DFT results

Ba₂Mg₅Ag₅ (space group Pmmm, #47) by DFT-r2SCAN → bulk modulus 42 GPa